With r2SCAN, we obtain for PtSc4Ge3 (Pmm2, #25) an intensity reflection coefficient at 450 nm of 42 %, an intensity reflection coefficient at 550 nm of 47 %, an intensity reflection coefficient at 633 nm of 52 % and an intensity reflection coefficient at 650 nm of 53 %.

Calculations on Cu3Se8 (R-3, #148) with r2SCAN yield an electric field gradient Vzz at Cu of -1.00 ×10²¹ V/m², an EFG asymmetry parameter η at the Cu site of 0.55, a Cu quadrupolar coupling magnitude of 5.33 MHz and a highest zero-field quadrupole resonance frequency of the Cu nuclei of 2.79 MHz.

Calculations on magnesium carbodiimide (R-3m, #166) (uniaxial [11-20] strain of -1%) with MS1 yield a strain energy Es of 0.596 meV atom⁻¹ and an axial stress under uniaxial loading (tensile positive) of -1.332 GPa.

Calculations on cubic perovskite barium zirconium trisulfide with LDA yield a lowest optical phonon frequency at Γ (imaginary shown as negative) of -60.49 cm⁻¹ and a ne − no of 0.000.

Calculations on Rb5CmO4 (Pmmn, #59) with r2SCAN+rVV10 shifted to the HSE06 gap yield a theoretical absorption edge offset above Eg of 0.91 eV, a direct absorption edge (α = 10 μm⁻¹) of 4.69 eV, an α_direct at λ = 589 nm of 0.00 per μm and a theoretical maximum power conversion efficiency of a 0.5 μm thick solar cell from direct absorption of 1.8 %.

With vdW-DF2, we obtain for KBrCl2 (R-3m) a lowest optical phonon frequency at Γ (imaginary shown as negative) of 62.38 cm⁻¹.

Calculations on BaNiGe3 (I4mm) (on the lattice of BaPtGe3) with r2SCAN yield a DOS near EF (about ±0.2 eV) of 0.418 states/eV per atom.

With r2SCAN+rVV10, we obtain for F-43m ScNiSb(100) on Pm-3m SrTiO3(100) a W_sep of 1.64 J/m2, a shortest film–substrate distance of 1.83 angstrom and an interface dipole Δ of 0.0529 eV.